Simulation summary

- Ga2Al2Sb3P7 (space group Imm2): DFT-PBEsol (remark: without LO-TO splitting) highest zone-center phonon frequency 414 cm⁻¹
- Zn2Sn2Sb3P (space group C2): r2SCAN+rVV10 theoretical band gap 0.3 eV
- Na2Ga2Te3 (space group #12): r2SCAN+rVV10 shifted to the HSE06 gap refractive index at 589 nm (at 5° from c) 3.12, refractive index at 589 nm (along b) 3.15, refractive index at 589 nm (nearly perpendicular to the bc plane) 3.15
- SrMg4In8 (space group #139): DFT-r2SCAN permittivity at 633 nm (ε1) -21, permittivity at 633 nm (ε2) 26